Computed values

crystal; space group; method; result
La3O3S; R-3; r²SCAN; "ΔE_hull 20 meV atom⁻¹; energy of cohesion 6.65 eV/atom; ρ_calc 5.58 g/cm^3"
Mg2ScWO6; P1; r²SCAN+U; "ΔE_hull 57 meV atom⁻¹; ρ_calc 5.67 g/cm^3"